Calculated properties

Q: What does DFT-r2SCAN give for Zr4CoPt in P4/mcc?
A: The volume of the unit cell (Z = 2) is 231.5 Å³.

Q: What does DFT-r2SCAN give for GdNpRu2 in P4/mmm, No. 123?
A: The volume of the unit cell is 78.92 Å³ and the number of atoms in the cell is 4.

Task: estimate the r²SCAN+rVV10 result for SrCaAt4 in P2/m.
Answer: volume of the unit cell 279.5 Å³, number of formula units Z 1 and volume per atom 46.58 Å³

Task: estimate the DFT-PBE result for Ru in Fm-3m.
Answer: volume of the unit cell 55.80 Å³ and number of atoms in the cell 4

Q: What does DFT-r2SCAN give for Y2Pt2Ga3 in C2/m?
A: The volume of the unit cell is 265.4 Å³ and the number of atoms in the cell is 14.

Q: What does DFT-r2SCAN give for O13P3Ti3 in P2_1/m, No. 11?
A: The volume of the unit cell (38 atoms) is 494.0 Å³.

Q: What does DFT-PBE give for PdSe in Fm-3m, No. 225?
A: The volume of the unit cell (Z = 4) is 147.9 Å³ and the volume per atom is 18.48 Å³.

Task: estimate the DFT-r2SCAN result for Ga2O3 in Cmc2_1, No. 36.
Answer: volume of the unit cell 286.4 Å³ and number of atoms in the cell 20

Q: What does r²SCAN+rVV10 give for Ca2CrMgN4 in I-4, No. 82?
A: The volume of the unit cell is 212.8 Å³, the number of atoms in the cell is 16 and the volume per atom is 13.30 Å³.

Task: estimate the r²SCAN+D3(BJ) result for C14H12Cl6Si2 in P-1, No. 2.
Answer: volume of the unit cell 447.7 Å³, number of formula units Z 1 and volume per atom 13.17 Å³

Q: What does r²SCAN+rVV10 give for BiCaLi in P6_3mc, No. 186?
A: The volume of the unit cell is 153.5 Å³, the number of atoms in the cell is 6 and the volume per atom is 25.59 Å³.

Task: estimate the DFT-r2SCAN result for KLu2Au3 in P4/mmm.
Answer: volume of the unit cell 145.8 Å³, number of atoms in the cell 6 and volume per atom 24.30 Å³

Q: What does DFT-PBEsol give for enargite-type Cu3S4Sb?
A: The volume of the unit cell is 303.3 Å³ and the number of formula units Z is 2.

Task: estimate the HISS result for AuO2Rb5Te in P4/mmm, No. 123.
Answer: volume of the unit cell 303.3 Å³ and number of atoms in the cell 9

Task: estimate the PET-OMAD-S (machine-learned potential) result for BC2Sc2 in I4/mmm, No. 139.
Answer: volume of the unit cell 115.2 Å³ and number of formula units Z 2

Task: estimate the PET-OMat-S (machine-learned potential) result for Al3As7In2Sb2 in R3m, No. 160.
Answer: volume of the unit cell (hexagonal axes, 42 atoms) 1191 Å³

Task: estimate the PET-MAD-S 1.6 (machine-learned potential) result for ordered ZnS0.5Se0.5 in P3m1, No. 156.
Answer: volume of the unit cell 84.67 Å³, number of atoms in the cell 4 and volume per atom 21.17 Å³

Task: estimate the SCAN result for CrO in P42/mmc.
Answer: volume of the unit cell (4 atoms) 46.01 Å³

Task: estimate the PBE+D3 result for CsGa2RbS4 in C2, No. 5.
Answer: volume of the unit cell 492.9 Å³ and number of formula units Z 2

Q: What does rSCAN give for SnGeSi2O8 in Immm?
A: The volume of the unit cell is 220.9 Å³, the number of atoms in the cell is 24 and the volume per atom is 9.204 Å³.

Q: What does DFT-r2SCAN give for AgCdLaP2 in P3m1, No. 156?
A: The volume of the unit cell (5 atoms) is 112.6 Å³.

Q: What does DFT-HSE06 give for CoRhAs2P2 in Pc?
A: The volume of the unit cell (Z = 2) is 178.5 Å³.

Task: estimate the DFT-PBE result for Pd2TeCl2 in Ibam.
Answer: volume of the unit cell 581.8 Å³ and number of formula units Z 4

Task: estimate the r²SCAN+rVV10 result for Se4Tl3V in I-43m, No. 217.
Answer: volume of the unit cell 461.6 Å³, number of atoms in the cell 16 and volume per atom 28.85 Å³